DFT results

formula & symmetry & method & result \\
\hline
SrV2O6 & C2/m & DFT-HSE06 & volume of the conventional unit cell (18 atoms) 296.8 Å³; volume per atom 16.49 Å³ \\
BrH$_2$I$_3$Pu$_2$ & P3m1 & r2SCAN+rVV10 & cell volume 213.0 Å³; number of atoms in the cell 8 \\